[r2SCAN, quasi-harmonic to first order] GdIrAl2 (Cmcm): direction-averaged linear expansion coefficient α_L(300 K) computed with the r2SCAN functional = 8.31 ppm/°C, average linear thermal expansion coefficient from 300 to 1000 K calculated with r2SCAN = 8.8 ppm/°C, mode-averaged Grüneisen parameter at 300 K calculated with the r²SCAN functional = 1.15, thermal pressure coefficient αK_T at 300 K calculated with r²SCAN = 2.31 MPa/K
[r2SCAN, quasi-harmonic to first order] ScTiCoZn (No. 216): direction-averaged linear expansion coefficient α_L(300 K) computed with the r2SCAN functional = 10.2 ppm/°C, average linear thermal expansion coefficient from 300 to 1000 K calculated with r2SCAN = 10.7 ppm/°C, mode-averaged Grüneisen parameter at 300 K calculated with the r²SCAN functional = 1.31, thermal pressure coefficient αK_T at 300 K calculated with r²SCAN = 3.26 MPa/K